EuZn2P2 in #164 was studied in B3LYP, where its m_spin(Eu) equals 6.89 μB.